Formula, Symmetry, Method, Result
MgSnSb, Cm, r²SCAN+rVV10, occupation n_5s per Sn atom 1.4; occupied Sn 5s band centre relative to E_F -7.80 eV; occupation n_5p per Sn atom 2.5; occupation n_5s per Sb atom 1.7; occupied Sb 5s band centre relative to E_F -9.27 eV; occupation n_5p per Sb atom 4.4
Ag8Ga2Al, C2/m, r2SCAN, occupation n_4d per Ag atom 9.8; occupied Ag 4d band centre relative to E_F -5.24 eV; occupation n_4s per Ga atom 1.4; occupied Ga 4s band centre relative to E_F -6.38 eV; occupation n_4p per Ga atom 2.5; occupied Ga 4p band centre relative to E_F -3.54 eV